[r2SCAN with HSE06 band edges] CoAsS (Pmn21), S-site N (N_S), defect formation energy minimized over growth conditions: formation energy at the VBM for charge state 0 = 2.80 eV, formation energy at the VBM for charge state -1 = 2.81 eV
[PBEsol] Ba2Ir2Al7Tl (P2/m): calculated electronic band gap = 0.00 eV
[r2SCAN] Ba3Ga3Si (Imm2): stiffness matrix element C44 = 20.1 GPa, stiffness matrix element C55 = 14.5 GPa, stiffness matrix element C66 = 26.9 GPa
[HSE06] Pb4O(BO3)(PO4) (P21/c), vacancy on the P sublattice (V_P): acceptor level (0/-) above Ev = 1.61 eV, acceptor level (0/-) below Ec = 2.30 eV, transition level (-/4-) above Ev = 1.92 eV, transition level (-/4-) below Ec = 1.99 eV, transition level (4-/5-) above Ev = 1.98 eV, transition level (4-/5-) below Ec = 1.93 eV